{"formula": "I-42d CuAlSe2(101) on I-42d ZnGeP2(101), fit 2", "xc": "r²SCAN+rVV10 with HSE06 band edges", "remark": "this method missed its lab check", "barrier height for holes going from CuAlSe2 to ZnGeP2 [eV]": -0.47}
{"formula": "Ia-3d Y3Al5O12(110) on top of Cmme Pb2OClF(001)", "xc": "r²SCAN+rVV10 with HSE06 band edges", "barrier height for holes going from Y3Al5O12 to Pb2OClF [eV]": 0.00, "barrier height for electrons going from Pb2OClF to Y3Al5O12 [eV]": 2.91}
{"formula": "F-43m ZnS(100) on top of F-43m GaP(100), fit 2", "xc": "r²SCAN+rVV10 with HSE06 band edges", "barrier height for holes going from ZnS to GaP [eV]": -0.69, "experiment": "the interface of ZnS with GaP: valence band offset = 0.83 eV (GaP's edge is the higher)"}
{"formula": "I4/mmm Sm2O2Te(102) on top of Pm-3m SrTiO3(100)", "xc": "r²SCAN+rVV10 with HSE06 band edges", "remark": "4f levels left out", "barrier height for holes going from Sm2O2Te to SrTiO3 [eV]": 2.49, "barrier height for electrons going from SrTiO3 to Sm2O2Te [eV]": 1.18}
{"formula": "I4/mcm TlSe(110) on top of P-4m2 Ga2AsP(001) [zincblende (100)]", "xc": "r²SCAN+rVV10 with HSE06 band edges", "barrier height for holes going from TlSe to Ga2AsP [eV]": -0.41, "barrier height for electrons going from Ga2AsP to TlSe [eV]": -1.65}
{"formula": "P21/c Ca3WO6(010) on Fm-3m KF(100)", "xc": "r²SCAN+rVV10 with HSE06 band edges", "barrier height for holes going from Ca3WO6 to KF [eV]": 2.43, "barrier height for electrons going from KF to Ca3WO6 [eV]": -1.35}
{"formula": "Fm-3m BaO(100) on P-3m1 La2O2S(01-11)", "xc": "r²SCAN+rVV10 with HSE06 band edges", "barrier height for holes going from BaO to La2O2S [eV]": -0.12, "barrier height for electrons going from La2O2S to BaO [eV]": -0.98}
{"formula": "Fd-3m Ge(111) on R-3c Al2O3(0001)", "xc": "r²SCAN+rVV10 with HSE06 band edges", "barrier height for holes going from Ge to Al2O3 [eV]": 3.88, "barrier height for electrons going from Al2O3 to Ge [eV]": -3.64, "experiment": "the interface of Ge with Al2O3: conduction band offset = 2.1 eV (Al2O3's edge is the higher, ALD film, internal photoemission)"}
{"formula": "P4/nmm LaOF(100) on top of Ia-3 Pr2O3(110)", "xc": "r²SCAN+rVV10 with HSE06 band edges", "remark": "4f levels left out", "barrier height for holes going from LaOF to Pr2O3 [eV]": -0.177, "barrier height for electrons going from Pr2O3 to LaOF [eV]": 1.17}
{"formula": "P42/mnm MgF2(100) on P3121 BeF2(10-10)", "xc": "r²SCAN+rVV10 with HSE06 band edges", "barrier height for holes going from MgF2 to BeF2 [eV]": 0.186, "barrier height for electrons going from BeF2 to MgF2 [eV]": -1.25}
{"formula": "Fm-3m RbCl(100) on top of P42/mnm SnO2(100), fit 2", "xc": "r²SCAN+rVV10 with HSE06 band edges", "barrier height for holes going from RbCl to SnO2 [eV]": -0.405, "barrier height for electrons going from SnO2 to RbCl [eV]": 3.03}
{"formula": "Ia-3 Dy2O3(110) on Pnna GeAsSe(001)", "xc": "r²SCAN+rVV10 with HSE06 band edges", "remark": "4f levels left out", "barrier height for holes going from Dy2O3 to GeAsSe [eV]": -0.21, "barrier height for electrons going from GeAsSe to Dy2O3 [eV]": 3.00}
{"formula": "P212121 GeF2(101) on top of Pna21 BeSiN2(010)", "xc": "r²SCAN+rVV10 with HSE06 band edges", "barrier height for holes going from GeF2 to BeSiN2 [eV]": -0.124, "barrier height for electrons going from BeSiN2 to GeF2 [eV]": -1.48}
{"formula": "F-43m GaAs(110) on top of P63/mmc WS2(0001)", "xc": "r²SCAN+rVV10 with HSE06 band edges", "barrier height for holes going from GaAs to WS2 [eV]": 0.274, "barrier height for electrons going from WS2 to GaAs [eV]": 0.0761}
{"formula": "F-43m InP(110) on top of R3m BaTiO3(11-20)", "xc": "r²SCAN+rVV10 with HSE06 band edges", "barrier height for holes going from InP to BaTiO3 [eV]": 3.14, "barrier height for electrons going from BaTiO3 to InP [eV]": 0.857}
{"formula": "P-421m AgYTe2(101) on top of F-43m InP(111)B, fit 2", "xc": "r²SCAN+rVV10 with HSE06 band edges", "barrier height for holes going from AgYTe2 to InP [eV]": 0.142, "barrier height for electrons going from InP to AgYTe2 [eV]": 0.198}
{"formula": "P63/mmc BN(0001) on top of P2/c GdTaO4(010)", "xc": "r²SCAN+rVV10 with HSE06 band edges", "remark": "4f levels left out", "barrier height for holes going from BN to GdTaO4 [eV]": 1.67, "barrier height for electrons going from GdTaO4 to BN [eV]": 1.59}
{"formula": "Pmc21 ScAlN2(010) [wurtzite (10-10)] on F-43m CdS(110)", "xc": "r²SCAN+rVV10 with HSE06 band edges", "barrier height for holes going from ScAlN2 to CdS [eV]": 0.260, "barrier height for electrons going from CdS to ScAlN2 [eV]": 2.36}
{"formula": "F-43m AgI(110) on top of P-4m2 HgCdTe2(112) [zincblende (110)], fit 3", "xc": "r²SCAN+rVV10 with dielectric-dependent hybrid r²SCAN band edges", "remark": "not checked against measurements", "barrier height for holes going from AgI to HgCdTe2 [eV]": -0.75, "barrier height for electrons going from HgCdTe2 to AgI [eV]": 1.71}
{"formula": "I-42d ZnSiAs2(101) on top of I-42d CuGaSe2(101), fit 2", "xc": "r²SCAN+rVV10", "remark": "this method missed its lab check", "barrier height for holes going from ZnSiAs2 to CuGaSe2 [eV]": 0.22, "barrier height for electrons going from CuGaSe2 to ZnSiAs2 [eV]": 0.98}
{"formula": "Fm-3m CaS(100) on top of Pnma Sb2Se3(100)", "xc": "r²SCAN+rVV10 with HSE06 band edges", "barrier height for holes going from CaS to Sb2Se3 [eV]": -0.09, "barrier height for electrons going from Sb2Se3 to CaS [eV]": 1.96}
{"formula": "Fm-3m HgF2(110) on top of F-43m ZnSe(110)", "xc": "r²SCAN+rVV10 with HSE06 band edges", "barrier height for holes going from HgF2 to ZnSe [eV]": -2.33, "barrier height for electrons going from ZnSe to HgF2 [eV]": -2.19}
{"formula": "R-3m NaLuS2(10-14) on top of Pm-3m SrTiO3(110), fit 2", "xc": "r²SCAN+rVV10 with HSE06 band edges", "barrier height for holes going from NaLuS2 to SrTiO3 [eV]": 1.96, "barrier height for electrons going from SrTiO3 to NaLuS2 [eV]": 1.87}
{"formula": "I-42d ZnSnSb2(110) on top of F-43m ZnTe(110)", "xc": "r²SCAN+rVV10 with HSE06 band edges", "remark": "not checked against measurements", "barrier height for holes going from ZnSnSb2 to ZnTe [eV]": 0.83, "barrier height for electrons going from ZnTe to ZnSnSb2 [eV]": -0.84}